{"compound": "monoclinic La2O6ScY", "space_group": "No. 14", "method": "DFT-PBE", "net moment [μB/formula unit]": 0.00}
{"compound": "Lu2U3O10", "space_group": "C2/m", "method": "DFT-r2SCAN", "net moment [μB/formula unit]": 4.00}
{"compound": "cubic Ag3Ge5P6", "space_group": "No. 217", "method": "r2SCAN+rVV10", "net moment [μB/formula unit]": 0.00}
{"compound": "rhombohedral CrSnTe3", "space_group": "No. 148", "method": "TASK", "net moment [μB/formula unit]": 3.0}
{"compound": "hexagonal CFeO4Tl", "space_group": "No. 176", "method": "r2SCAN+U", "net moment [μB/formula unit]": 0.00}
{"compound": "rhombohedral Al2BiLaO6", "space_group": "No. 146", "method": "DFT-r2SCAN", "net moment [μB/formula unit]": 0.00}
{"compound": "Li5Al10Nb3V2N20", "space_group": "P21", "method": "DFT-r2SCAN", "net moment [μB/formula unit]": 0.00}
{"compound": "tetragonal CoIn3Ni2", "space_group": "No. 123", "method": "DFT-PBEsol", "remark": "another spin order may be lower", "net moment [μB/formula unit]": 0.53}